K3Lu3Pt2S10 (Cm)
functional: r2SCAN+rVV10
D_calc: 5.00 g/cm³
decomposition energy (negative if stable): 87 meV atom⁻¹
E_coh per atom: 4.81 eV/atom

ordered Rb0.5K1.5O (P4_2/mcm)
functional: r2SCAN
enthalpy of formation: -1.13 eV/atom